DFT results

orthorhombic cobalt gallium boride Co3Ga2B3 in #63 by r2SCAN => unit-cell volume 324.2 Å³, number of atoms in the cell 32
tetragonal intermetallic Mg5CdZn4Sn2 in #139 by r2SCAN => unit cell volume 469.2 Å³, number of atoms in the cell 24
Ti8Si5Ge3 in Pm by PBEsol => unit-cell volume 245.0 Å³, number of atoms in the cell 16
orthorhombic Ti2SiGe in #47 by HSE06 => volume of the conventional unit cell 60.92 Å³, number of formula units Z 1
chalcopyrite MgSiAs2 in #122 by PBEsol => cell volume V 372.8 Å³, number of atoms in the cell 16
tetragonal lead tin sulfide Pb7SnS8 in #123 by r2SCAN => unit cell volume (Z = 1) 423.7 Å³
In2BC2 in I4/mmm by r2SCAN => cell volume (Z = 2) 134.7 Å³
orthorhombic intermetallic SrNiPbSn in #63 by r2SCAN => conventional cell volume (16 atoms) 405.0 Å³
tetragonal intermetallic Sc2NiGa8 in #123 by r2SCAN => cell volume (Z = 1) 179.1 Å³
rhombohedral yttrium bismuth oxide YBiO3 in #148 by PBEsol => unit cell volume (hexagonal axes) 454.4 Å³, number of atoms in the cell 30
orthorhombic lanthanum ruthenium germanide La2Ru3Ge5 in #72 by r2SCAN => volume of the conventional unit cell 746.8 Å³, number of atoms in the cell 40
cubic Ti in #227 by r2SCAN => volume of the conventional unit cell (24 atoms) 435.7 Å³